First-principles data

MnTi2Se2S2 (C2/m); r2SCAN meta-GGA; magnetisation 0.26 T; spin polarisation at Fermi level -98 %